Computed values

crystal  symmetry  system  experiment  method  result
Ga2CdZnCu2S6  P1, triclinic  biaxially strained by -2.4% in the (001) plane  -  GW (G0W0@PBE)  theoretical lowest direct bandgap 1.107 eV
AuCsO2  C2/m, monoclinic  -  -  DFT-HSE06  theoretical lowest direct bandgap 2.979 eV; median optical transition energy 8.316 eV
Ag3SO3F3  R3  -  -  DFT-HSE06  theoretical lowest direct bandgap 1.804 eV
Mg2BaSi2O7  C2/c, monoclinic  biaxially strained by +4.5% in the (001) plane  -  r2SCAN+SOC  theoretical lowest direct bandgap 5.079 eV
chalcopyrite CuGaTe2  I-42d  -  band gap 1.24 eV (300 K, p-type)  GW (G0W0@PBE)  theoretical lowest direct bandgap 0.966 eV
Zn2SnMg2Te5  Imm2, orthorhombic  -  -  DSH  theoretical lowest direct bandgap 2.169 eV
CdSbO2F  P21/m, monoclinic  -  -  HLE17  theoretical lowest direct bandgap 3.233 eV
Y2TeSeF2  C2/m, monoclinic  biaxially strained by +0.5% in the (010) plane  -  TM  theoretical lowest direct bandgap 1.020 eV